When Pnma Sb2Se3(100) on Fm-3m Mg2Ge(111) is calculated with r2SCAN+rVV10 with HSE06 band edges, the valence band step from the substrate to the film is -1.04 eV and the conduction band step from the substrate to the film is -0.12 eV.